Computed values

Calculations on an excess electron self-trapped as a small polaron in Bi₂S₆O₂₁ in P1̄, triclinic with r2SCAN+rVV10 yield a hopping barrier of 1.53 eV.